{"compound": "La2Ag4PbGa", "space_group": "#166", "method": "PET-MAD-S 1.6 (machine-learned potential)", "cell volume V (hexagonal axes) [Å³]": 553.5, "number of atoms in the cell": 24}
{"compound": "silicon disulfide (SiS2)", "space_group": "#154", "method": "PET-OMAD-S (machine-learned potential)", "cell volume V [Å³]": 188.8, "number of atoms in the cell": 9}
{"compound": "HfSnS2Se2", "space_group": "#6", "method": "SevenNet-0+D3(BJ) (machine-learned potential)", "conventional cell volume [Å³]": 138.2, "number of formula units Z": 1, "volume per atom [Å³]": 23.04}
{"compound": "4Hc-tantalum diselenide", "method": "rev-vdW-DF2", "cell volume V (Z = 4) [Å³]": 263.3}
{"compound": "SrMgAg5", "space_group": "#119", "method": "r²SCAN", "unit cell volume [Å³]": 289.5, "number of formula units Z": 2, "volume per atom [Å³]": 20.68}
{"compound": "Ti5N2", "space_group": "C2/c", "method": "r²SCAN", "unit cell volume [Å³]": 367.4, "number of atoms in the cell": 28, "volume per atom [Å³]": 13.12}
{"compound": "aluminum telluride (Al2Te3)", "space_group": "#156", "method": "PET-MAD-S 1.6+D3(BJ) (machine-learned potential)", "cell volume V (Z = 1) [Å³]": 146.5}
{"compound": "MgAlBO4", "space_group": "#62", "method": "r²SCAN", "conventional cell volume (Z = 4) [Å³]": 241.4}
{"compound": "Li2BaSiO4", "space_group": "I-42m", "method": "PET-OMat-S (machine-learned potential)", "conventional cell volume (Z = 2) [Å³]": 204.1}
{"compound": "ScInS3", "space_group": "#109", "method": "r²SCAN", "unit cell volume (80 atoms) [Å³]": 1871, "volume per atom [Å³]": 23.39}
{"compound": "Ti2CuSn", "space_group": "#139", "method": "r²SCAN", "unit-cell volume [Å³]": 266.7, "number of formula units Z": 4, "volume per atom [Å³]": 16.67}
{"compound": "AgCuAl2", "space_group": "P-6m2", "method": "GGA-PBE", "unit cell volume [Å³]": 61.96, "number of formula units Z": 1}
{"compound": "KBe2BO3F2", "space_group": "#155", "method": "r²SCAN", "cell volume V (hexagonal axes, 27 atoms) [Å³]": 313.3}
{"compound": "In5AlP6", "space_group": "Cm", "method": "MACE-MPA-0 (machine-learned potential)", "volume of the conventional unit cell (Z = 2) [Å³]": 614.1, "volume per atom [Å³]": 25.59}
{"compound": "Sr23CdNi24O72", "space_group": "#8", "method": "r2SCAN+U", "unit cell volume [Å³]": 2878, "number of atoms in the cell": 240}
{"compound": "In3AlAs2P2", "space_group": "Pmm2", "method": "PET-OMAD-S (machine-learned potential)", "unit-cell volume [Å³]": 202.8, "number of formula units Z": 1}
{"compound": "Ti2AsF", "space_group": "#166", "method": "r2SCAN+rVV10", "unit cell volume (hexagonal axes) [Å³]": 359.8, "number of formula units Z": 6}
{"compound": "GeSi2N4", "space_group": "P21/m", "method": "GFN1-xTB (tight binding)", "volume of the unit cell [Å³]": 165.7, "number of atoms in the cell": 14}
{"compound": "KLuO2", "space_group": "#194", "method": "GGA-PBEsol", "unit cell volume [Å³]": 119.4, "number of formula units Z": 2}
{"compound": "Sc4Ru3Rh", "space_group": "#69", "method": "r²SCAN", "unit cell volume (Z = 4) [Å³]": 524.7}
{"compound": "AuGaSeTe", "space_group": "I212121", "method": "PBEsol+D3", "cell volume [Å³]": 427.0, "number of formula units Z": 4}
{"compound": "NaCuHgSnSSe3", "space_group": "#1", "method": "HISS+SOC", "unit cell volume [Å³]": 209.3, "number of atoms in the cell": 8}
{"compound": "BaZnOS", "space_group": "P63mc", "method": "MACE-MPA-0+D3(BJ) (machine-learned potential)", "conventional cell volume (8 atoms) [Å³]": 172.2}
{"compound": "Fe2TlP", "space_group": "#62", "method": "GGA-PBE", "unit cell volume [Å³]": 242.6, "number of formula units Z": 4, "volume per atom [Å³]": 15.16}